Computed values

When MgGaRhO₄ (No. 91) (absolute temperature 300 K) is calculated with DFT-r2SCAN, the κ_L along a is 32 W/(m·K), the lattice thermal conductivity along [010] is 32 W/(m·K) and the κ_L along c is 32 W/(m·K).
We ran r2SCAN+rVV10 on HgGa₂Si₆S₂ (No. 164) and found that its B_0 is 44 GPa.
We ran DFT-PBEsol on Ti₂Rh₂BiAs (No. 115) and found that its lowest zone-center optical phonon frequency (negative if imaginary) is 94.39 cm-1.
When Sc₄NiCu (No. 216) is calculated with DFT-r2SCAN, the B_0 is 81 GPa.